According to PBEsol, V$_4$Cr (R-3m) (+0.75% shear deformation between [11-20] and [0001]) has a near-Fermi-level density of states (DOS, window half-width ≈ 0.2 eV) of 1.367 states/eV per atom, an E$_{strained}$ − E$_{unstrained}$ of 0.191 meV atom⁻¹ and a shear stress σ$_s$ of 0.608 GPa.
At the HSE06 level, silicon on the gallium site (Si$_\text{Ga}$) in Ga$_2$GeTe (I-42d) shows an ε(+/0) − E$_v$ of 1.13 eV and an E$_c$ − ε(+/0) of 0.00 eV.
At the r2SCAN level, SrNb$_4$O$_8$ (Cm) shows a formation energy from the elements of -2.9 eV per atom.
According to r2SCAN, Ca$_2$BiAlO$_6$ (P2$_1$/c) has an average vibrational frequency of the calcium atoms of 219 cm-1, an average vibrational frequency of the bismuth atoms of 167 cm-1, an average vibrational frequency of the aluminum atoms of 368 cm-1 and an average vibrational frequency of the oxygen atoms of 411 cm-1.
According to r2SCAN+rVV10, La$_4$Bi$_2$AsP (P2/m) has an electronic density of states N(E$_F$) with SO coupling of 0.15 per eV per atom.
At the r2SCAN level, MnRhGe (P6$_3$/mmc) shows a zz component of the Mn electric-field-gradient tensor in its principal axis system of -0.25 ×10²¹ V/m², an EFG asymmetry parameter η at the Mn site of 0.00, a magnitude of e²qQ/h at the Mn site of 2.02 MHz, a highest Mn NQR frequency of 0.607 MHz, a zz component of the Rh electric-field-gradient tensor in its principal axis system of 7.35 ×10²¹ V/m² and an EFG asymmetry parameter η at the Rh site of 0.00.
According to r2SCAN, Au$_3$In/Si (111) has an interfacial energy of 0.32 J/m^2.
According to r2SCAN, Ba$_5$Al$_5$Sn (P-6m2) has a V/N of 33 Å³ per atom.
At the r2SCAN with spin–orbit coupling level, PbZrO$_4$ (I4$_1$md) shows a thermopower S (undoped, a direction, 900 K) of -577 uV/K and an intrinsic c-axis thermopower at 900 K of -646 uV/K.
According to r2SCAN+rVV10, C$_{11}$H$_{11}$N$_3$O$_2$S (P-1) has a V/N of 10 Å³ per atom.
At the r2SCAN+rVV10 level, C$_{12}$H$_{16}$N$_6$O$_2$ (C2/c) shows a number of electrons in occupied 2p states per C atom of 2.5, a VBM-referenced center of mass of the occupied C 2p partial DOS of -5.91 eV, a number of electrons in occupied 1s states per H atom of 0.6, a VBM-referenced center of mass of the occupied H 1s partial DOS of -6.18 eV, a number of electrons in occupied 2p states per O atom of 4.1 and a VBM-referenced center of mass of the occupied O 2p partial DOS of -5.23 eV.
At the PBEsol level, Sc2AsPO6 (R3m) shows an ε(0) of 10.